First-principles data

* Na2Ge2S5 [Cmcm]: r2SCAN bulk modulus 20 GPa